r2SCAN meta-GGA run on AgGaS2 (Pmn2_1) finished: band-gap shift per unit pressure = 57.9 meV/GPa, calculated volume deformation potential of the band gap aV = -3.34 eV, calculated direct-gap volume deformation potential aV = -3.35 eV, K = 57.8 GPa [experiment: AgGaS2 (chalcopyrite, I-42d): bulk modulus 67 GPa]